Computed values

Gd2MgZrO6 in R3 was studied in HSE06, of the electrons alone, at long wavelengths, where its birefringence Δn equals 0.050 and its n equals 1.972.

Within r2SCANh, of the electrons alone, at long wavelengths, ordered ZnSn0.5Ge0.5N2 in I-4, no. 82 is found to have a birefringence Δn of 0.018 and a n of 2.424.

CsRbHfWB2O9 in P2_1, no. 4 was studied in r2SCAN, of the electrons alone, at long wavelengths, where its birefringence Δn equals 0.018 and its n equals 1.620.

Li3GaSiO5 in Pna2_1, no. 33 was studied in HSE06, of the electrons alone, at long wavelengths, where its birefringence Δn equals 0.026 and its n equals 1.639.